C5FeO5 (C2/c), at 4 GPa
functional: HSE06+BSE
lowest dipole-allowed exciton energy: 2.759 eV

Li2PtO2 (Immm)
functional: HSE06+BSE
lowest dipole-allowed exciton energy: 3.563 eV